DFT-PBEsol predicts that Co₄Fe₃Ni intermetallic (space group #187) has a net moment of 1.74 μB per atom. r2SCAN+rVV10 predicts that the barium cerium neptunium sulfide Ba₂CeNpS₆ (space group #14) has a net moment of 0.30 μB per atom.